{"formula": "BaPd₅", "sg": "P6/mmm, #191", "xc": "r2SCAN meta-GGA", "ΔVZP/V_static [% of volume]": 0.35, "V(300 K) [Å³ per atom]": 19.57, "theoretical density at a temperature of 300 K [g cm⁻³]": 9.47, "static bulk modulus B0 [GPa]": 109, "bulk modulus K at T = 0 K [GPa]": 107, "bulk modulus K at T = 300 K [GPa]": 103, "experiment": "density = 9.66 g/cm³ (CaCu5 type, X-ray density, X-ray powder diffraction)"}
{"formula": "Ni2MnAl", "sg": "Fm-3m", "xc": "r2SCAN meta-GGA", "ΔVZP/V_static [% of volume]": 0.54, "V(300 K) [Å³ per atom]": 12.11, "theoretical density at a temperature of 300 K [g cm⁻³]": 6.83, "static bulk modulus B0 [GPa]": 164, "bulk modulus K at T = 0 K [GPa]": 160, "bulk modulus K at T = 300 K [GPa]": 157}